## LaTi2InC in P4/mmm
r2SCAN+SOC results
maximum local spin moment: 0.759 Bohr magnetons
highest atom-resolved orbital moment mL in absolute value: 0.017 Bohr magnetons

## antimony(III) oxide in Fd-3m
diffusion Monte Carlo on cohesion (with LDA's fixed nodes) results
atomisation energy per atom calculated with diffusion QMC: 4.13 eV/atom
measured: Sb2O3 (phase not stated): cohesive energy 4.14 eV per atom (heats of formation)

## CaY3S4 in Pmmm
r2SCAN results
electric field gradient Vzz at Ca: -0.67 ×10²¹ V/m²
EFG asymmetry (Ca): 0.16
modulus of the calcium nuclear quadrupole coupling e²Qq/h: 0.664 MHz
highest nuclear quadrupole resonance frequency of calcium: 0.142 MHz

## WMoSe4 in P-6m2, electrons
HSE06 + spin-orbit coupling results
900 K Seebeck coefficient when doped to 1e+18 carriers per cubic centimeter: -709 μV K⁻¹
900 K Seebeck coefficient when doped to 1e+19 carriers per cubic centimeter: -518 μV K⁻¹
900 K Seebeck coefficient when doped to 1e+20 carriers per cubic centimeter: -324 μV K⁻¹
900 K Seebeck coefficient when doped to 1e+21 carriers per cubic centimeter: -148 μV K⁻¹

## AcP in Fm-3m, temperature: 300
r2SCAN+rVV10 results
largest principal value of the r2SCAN BTE lattice thermal conductivity tensor at 300 K: 12.68 W/(m·K)
average lattice thermal conductivity κL at 300 K without isotope scattering (Boltzmann transport equation, r2SCAN): 12.68 W/(m·K)
four-phonon contribution to the total scattering rate of heat-carrying phonons at 300 K (BTE, r2SCAN): 11.0 %
mean free path above which phonons carry half of the heat at 300 K (Boltzmann transport, r²SCAN): 126.9 nm
r2SCAN-BTE κl ∥ a at 300 K: 12.68 W/(m·K)
κL along b at 300 K (r2SCAN, phonon BTE): 12.68 W/(m·K)

## Li3TlCl6 in R3
HSE06 results
theoretical band-gap energy: 3.5 eV

## TiMo6 in Fmmm, (100) surface, 7.8 Å film
PBEsol results
specific surface energy: 3.4 J m-2

## AgPN2 in I-42d
r2SCAN results
11 component of the elastic stiffness tensor in Voigt notation: 312 GPa
12 component of the elastic stiffness tensor in Voigt notation: 117 GPa
13 component of the elastic stiffness tensor in Voigt notation: 163 GPa
33 component of the elastic stiffness tensor in Voigt notation: 275 GPa
44 component of the elastic stiffness tensor in Voigt notation: 112 GPa
66 component of the elastic stiffness tensor in Voigt notation: 82.0 GPa

## Zr5Al3C in P6_3/mcm
r2SCAN results
rigidity modulus: 69 GPa
elastic modulus: 171 GPa

## ordered Cd0.25Hg0.25Zn0.5Se in P-42m, +1.5% shear strain between [110] and [001]
r2SCAN results
lowest q = 0 optical phonon frequency ν_opt (minus sign if imaginary): 31.53 cm⁻¹

## SNF in P-42_1c, at 2 GPa
PET-OMat-S+D3(BJ) (machine-learned potential) results
atomic volume: 13 A^3/atom

## Nb2Co3Ga in P6_3/mmc
PBEsol+DMFT at 600 K with a fixed double counting results
spectral weight on magnetic ions normalised to the total at the poorer edge of the DMFT energy gap, assigned 0 if there is no gap or a broad band sets it: 0.00 %